Simulation summary

zirconium carbosulfide MAX phase (P63/mmc) was studied in r2SCAN meta-GGA, where its volume of the unit cell equals 124.1 Å³, its number of formula units Z equals 2 and its volume per atom equals 15.51 Å³.

ordered Ba0.5Sr1.5InO3Cl (Cmm2) was studied in r2SCAN+rVV10, where its volume of the unit cell equals 985.6 Å³ and its number of atoms in the cell equals 56.